DFT results

1. P4/mmm FePt(101) on R-3m MgB9N(0001): r2SCAN+rVV10 with HSE06 band edges (remark: this method failed a lab check: a barrier's change between two metals on one substrate) electron barrier 1.46 eV, hole barrier 0.89 eV
2. LaGe contact on GaN (10-10): r2SCAN with HSE06 band edges (remark: this method failed its lab check) electron barrier 1.01 eV, hole barrier 2.14 eV
3. Ru2Si contact on AlGaSb2 (001): r2SCAN with HSE06 band edges (remark: this method failed a lab check: a barrier's change between two contacts on one III–V crystal; this method failed a lab check: a barrier's change between two nitrides or other such compounds on Si or Ge) electron barrier 0.54 eV, hole barrier 0.31 eV
4. interface between Ni (111) and BiOCl (001): r2SCAN+rVV10 with HSE06 band edges electron barrier -0.07 eV
5. Al0.7Y0.3O1.5/GaN insulator-semiconductor interface: r2SCAN with hybrid band edges (remark: a learned potential made the glass; this method failed a lab check: barrier for electrons) electron barrier 2.044 eV
6. Pt (110)/BP (110): r2SCAN+rVV10 with HSE06 band edges (remark: this method failed a lab check: a barrier's change between two metals on one substrate) electron barrier 1.36 eV, hole barrier 0.590 eV
7. BaGe contact on Si (111): r2SCAN with HSE06 band edges electron barrier 0.693 eV, hole barrier 0.426 eV
8. Fd-3m TiW(110) [bcc (110)] on P21/c Ba2TiO4(10-1): r2SCAN+rVV10 with HSE06 band edges (remark: this method failed a lab check: a barrier's change between two metals on one substrate) electron barrier 1.30 eV, hole barrier 4.46 eV
9. Pnma NiGe(001) on P42/nmc HfO2(100): r2SCAN+rVV10 with HSE06 band edges (remark: this method failed a lab check: a barrier's change between two metals on one substrate) electron barrier 2.06 eV, hole barrier 4.25 eV
10. Zn on BeTe(001): r2SCAN with HSE06 band edges (remark: this method failed a lab check: a barrier's change between two contacts on one III–V crystal; this method failed a lab check: a barrier's change between two nitrides or other such compounds on Si or Ge) electron barrier 1.60 eV, hole barrier 0.812 eV
11. monolayer InSe/Sn (101) interface: r2SCAN+rVV10 with HSE06 band edges (remark: this method failed a lab check: a barrier's change between two contacts, against spectra) electron barrier 0.380 eV, hole barrier 2.03 eV
12. Pa-3 PdAs2(111) on P63/mmc WS2(0001): r2SCAN+rVV10 with HSE06 band edges (remark: this method failed a lab check: a barrier's change between two metals on one substrate) electron barrier 0.40 eV, hole barrier 1.11 eV